Simulation summary

Crystal, Symmetry, Method, Result
Ni-Ag compound Ni3Ag7, "C2/m, #12", DFT-PBEsol, conventional cell volume (20 atoms) 294.4 Å³
zinc blende AlN, -, AM05, cell volume 83.84 Å³; number of formula units Z 4
Sr-Mg-Pd compound SrMgPd2, "R-3m, #166", DFT (r2SCAN), conventional cell volume (hexagonal axes) 278.2 Å³; number of formula units Z 3; volume per atom 23.18 Å³
Sc-Rh-In compound ScRh4In3, "R-3m, #166", HISS, "volume of the conventional unit cell (hexagonal axes, Z = 3) 386.8 Å³"
AlAsSnSe, "P3m1, #156", r²SCAN+D3(BJ), cell volume V 108.3 Å³; number of atoms in the cell 4
hafnium zirconium titanium sulfide (HfZrTi2S8), "P3m1, #156", MACE-MPA-0+D3(BJ) (machine-learned potential), cell volume V 245.3 Å³; number of formula units Z 1; volume per atom 20.44 Å³
2H-YCuO2, "P6_3/mmc, #194", DFT (r2SCAN), volume of the conventional unit cell 122.5 Å³; number of formula units Z 2
Pa-V compound Pa2V, "P6/mmm, #191", DFT (r2SCAN), volume of the unit cell 59.94 Å³; number of atoms in the cell 3